Simulation summary

Compound & Symmetry & Theory & Result \\
\hline
Mg3Ni4Al & P4/mmm & r²SCAN & energy above hull 45 meV/atom; cohesive energy 3.67 eV/atom; states at Fermi level 0.39 per eV per atom; unenhanced Sommerfeld coefficient 7.44 mJ/(mol K²); density 5.26 g/cm³ \\
SrPd2GeSb & P4/nmm, no. 129 & r²SCAN & energy above hull 2 meV/atom; cohesive energy 4.06 eV/atom; states at Fermi level 0.49 per eV per atom; unenhanced Sommerfeld coefficient 5.75 mJ/(mol K²); density 7.63 g/cm³; formation energy with spin-orbit coupling -0.775 eV/atom \\
Li3PaU3S8 & R-3m, no. 166 & r²SCAN & energy above hull 56 meV/atom; cohesive energy 5.16 eV/atom; states at Fermi level 0.19 per eV per atom; unenhanced Sommerfeld coefficient 6.6 mJ/(mol K²); density 5.87 g/cm³; formation energy with spin-orbit coupling -1.742 eV/atom \\
Mg4Ir2InSn & P-6m2 & r²SCAN & energy above hull 12 meV/atom; cohesive energy 3.75 eV/atom; states at Fermi level 0.58 per eV per atom; unenhanced Sommerfeld coefficient 11.04 mJ/(mol K²); density 7.74 g/cm³; formation energy with spin-orbit coupling -0.396 eV/atom \\